We ran r2SCAN+rVV10 on monoclinic RbKCuBr4 (P2_1/m, No. 11) and found that its magnetic moment per atom is 0.0 μB per atom. We ran r2SCAN+U+rVV10 on Mn2Sb3O6Cl (P2/c) and found that its magnetic moment per atom is 0.0 μB per atom. We ran r²SCAN on MnAl (P4/nmm) and found that its magnetic moment per atom is 0.0 μB per atom. When orthorhombic Rb2EuBr4 (Pbam, No. 55) is calculated with r2SCAN+rVV10, the magnetic moment per atom is 1.0 μB per atom. We ran r2SCAN+rVV10 on monoclinic Hg2CdTe3 (Cc, No. 9) and found that its magnetic moment per atom is 0.0 μB per atom. When tetragonal BaIr4Si4 (I4/m, No. 87) is calculated with r²SCAN, the magnetic moment per atom is 0.0 μB per atom. When monoclinic Ti2TeSe (P2_1/c, No. 14) is calculated with r²SCAN, the magnetic moment per atom is 0.0 μB per atom. We ran r²SCAN on monoclinic SrCuMnS3 (P2_1/m, No. 11) and found that its magnetic moment per atom is 0.7 μB per atom. We ran r2SCAN-L on trigonal RuAg2Cu3 (P3m1, No. 156) ((0001)-plane biaxial strain: +1.2%) (remark: doubtful) and found that its magnetic moment per atom is 0.2 μB per atom. We ran r²SCAN on rhombohedral KDyO2 (R-3m, No. 166) (remark: 4f moments left out) and found that its magnetic moment per atom is 0.0 μB per atom. When Ba2Sr6Ni (Fm-3m) is calculated with GGA-PBEsol, the magnetic moment per atom is 0.0 μB per atom. When Mg8Sn (Cmcm) is calculated with r²SCAN, the magnetic moment per atom is 0.0 μB per atom.